DFT results

According to r2SCAN, intrinsic part, bands filled at 300 K, Pt3Pb2Sb (Cmcm) has an intrinsic spin Hall conductivity calculated with r²SCAN of 595 ħ/e S/cm and an unconventional spin Hall conductivity (r²SCAN, spin polarisation along the spin flow) of 346 ħ/e S/cm.